* ScGaAl2O6 (R3): SevenNet-0 (machine-learned potential) unit-cell volume (hexagonal axes, 30 atoms) 295.0 Å³
* wolframite-type O4ScTa (P2/c): PET-OMAD-S (machine-learned potential) unit cell volume 138.6 Å³, number of atoms in the cell 12
* AlCu (R-3m): PBEsol volume of the conventional unit cell (hexagonal axes) 162.3 Å³, number of formula units Z 6
* GeSn (P63mc): r²SCAN unit cell volume 114.9 Å³, number of formula units Z 2
* AgI (F-43m): HSE06 unit cell volume (Z = 4) 290.7 Å³
* AlGa2N3 (P3m1): PET-OMat-S (machine-learned potential) conventional cell volume (Z = 1) 68.28 Å³
* Hf2N4TiV (P2/m): MACE-MPA-0 (machine-learned potential) cell volume (Z = 1) 83.98 Å³
* Ba3Ni2O12Sb2Sr (P-4m2): r²SCAN unit cell volume (20 atoms) 253.5 Å³
* Li2Fe3BiO8 (R-3m): PBE+U unit cell volume (hexagonal axes) 495.2 Å³, number of formula units Z 3
* Cd2ScAsO6 (R-3): HSE06 cell volume (hexagonal axes, 30 atoms) 331.2 Å³, volume per atom 11.04 Å³
* B4AsPN2 (P-42m): vdW-DF-cx unit cell volume 73.66 Å³, number of atoms in the cell 8
* Ge2SnTe3 (Cm): r²SCAN unit-cell volume 359.6 Å³, number of formula units Z 2